Q: What does DFT-PBEsol give for orthorhombic Fe₃Ir₂PdNi₆ (No. 25) ((001) in-plane biaxial strain of +2.4%)?
A: The longest distance from Ni to its first shell of neighbours is 2.626 Å and the strain normal to the (001) plane is -2.757 %.